DFT results

[DFT-r2SCAN] ScMg₂ (No. 139): energy above hull (E_hull) = 6 meV per atom, cohesion energy = 2.51 eV per atom, DOS(E_F) = 0.72 per eV per atom, bare electronic specific heat coefficient γ = 5.10 mJ/(mol K²), ρ = 2.25 g/cm3
[DFT-r2SCAN] MgPd₅Ag₄ (No. 123): energy above hull (E_hull) = 35 meV per atom, cohesion energy = 3.57 eV per atom, DOS(E_F) = 0.21 per eV per atom, bare electronic specific heat coefficient γ = 4.9 mJ/(mol K²), ρ = 10.26 g/cm3